{"compound": "intermetallic Ti2TaCo", "space_group": "I4/mmm, #139", "method": "GGA-PBEsol", "cell volume (16 atoms) [Å³]": 237.4}
{"compound": "PdPtSbSn", "space_group": "P3m1, #156", "method": "GGA-PBE", "volume of the unit cell [Å³]": 85.73, "number of atoms in the cell": 4}
{"compound": "intermetallic Pd8AuGa2", "space_group": "C2/m, #12", "method": "r²SCAN", "cell volume (Z = 2) [Å³]": 330.2}
{"compound": "Ba3O2Cl2", "space_group": "Pnma, #62", "method": "r2SCAN+rVV10", "unit cell volume (28 atoms) [Å³]": 841.7}
{"compound": "intermetallic LiPdPtGa", "space_group": "I-4m2, #119", "method": "r²SCAN", "volume of the unit cell [Å³]": 108.3, "number of formula units Z": 2, "volume per atom [Å³]": 13.54}
{"compound": "intermetallic YCu6Al6", "space_group": "Immm, #71", "method": "r²SCAN", "unit cell volume (Z = 2) [Å³]": 370.8}
{"compound": "intermetallic ScAu2Zn2Ga", "space_group": "P-3m1, #164", "method": "GGA-PBEsol", "volume of the conventional unit cell (6 atoms) [Å³]": 99.36}
{"compound": "Au3InSn4", "space_group": "P-3m1", "method": "DFT-LDA", "unit cell volume [Å³]": 376.9, "number of atoms in the cell": 16}
{"compound": "Hf5NbB4", "space_group": "P4/m", "method": "mBEEF", "unit cell volume (10 atoms) [Å³]": 138.5}
{"compound": "β-Sn3N4", "space_group": "P63/m, #176", "method": "PET-OMAD-S (machine-learned potential)", "conventional cell volume [Å³]": 232.3, "number of atoms in the cell": 14, "volume per atom [Å³]": 16.59}
{"compound": "manganese iron cobalt arsenide MnFeCo2As2", "space_group": "Pmc21, #26", "method": "SevenNet-l3i5 (machine-learned potential)", "unit cell volume [Å³]": 152.7, "number of formula units Z": 2}
{"compound": "monoclinic GeAs", "method": "rev-vdW-DF2", "unit cell volume [Å³]": 562.2, "number of atoms in the cell": 24}
{"compound": "chalcopyrite AlAgSe2", "method": "HSE", "unit-cell volume (Z = 4) [Å³]": 396.8}
{"compound": "Ti4NbW3Cu4", "space_group": "I4mm", "method": "r²SCAN", "volume of the unit cell (24 atoms) [Å³]": 354.7}
{"compound": "intermetallic Mo2WAl9", "space_group": "Fmmm, #69", "method": "PET-OMAD-S (machine-learned potential)", "unit-cell volume (Z = 4) [Å³]": 713.4}
{"compound": "intermetallic TiNb4", "space_group": "R-3m, #166", "method": "MACE-MPA-0 (machine-learned potential)", "unit-cell volume (hexagonal axes, Z = 3) [Å³]": 271.3}
{"compound": "magnesium tin zinc oxide MgSnZn8O10", "space_group": "P-4, #81", "method": "GGA-PBEsol", "unit-cell volume (Z = 1) [Å³]": 248.4, "volume per atom [Å³]": 12.42}
{"compound": "niobium selenide Nb3Se", "space_group": "Pm-3n, #223", "method": "HSE", "conventional cell volume (8 atoms) [Å³]": 133.5}
{"compound": "copper gallium chloride CuGa2Cl8", "space_group": "P21/c, #14", "method": "r2SCAN+U+rVV10", "cell volume V [Å³]": 559.0, "number of atoms in the cell": 22}
{"compound": "tungsten molybdenum oxide WMo2O8", "space_group": "P-3m1, #164", "method": "vdW-DF-cx", "unit cell volume [Å³]": 160.4, "number of formula units Z": 1, "volume per atom [Å³]": 14.58}
{"compound": "L12 FePd3", "method": "GGA-PBE", "volume of the conventional unit cell [Å³]": 58.78, "number of atoms in the cell": 4}
{"compound": "Cu2GeTe3", "space_group": "Imm2, #44", "method": "HSE", "conventional cell volume [Å³]": 324.9, "number of formula units Z": 2, "volume per atom [Å³]": 27.07}
{"compound": "VSiP", "space_group": "P4/nmm, #129", "method": "r²SCAN", "cell volume V [Å³]": 79.29, "number of atoms in the cell": 6, "volume per atom [Å³]": 13.21}
{"compound": "Co4B3", "space_group": "C2/c", "method": "GGA-PBEsol", "unit cell volume (Z = 4) [Å³]": 224.8, "volume per atom [Å³]": 8.027}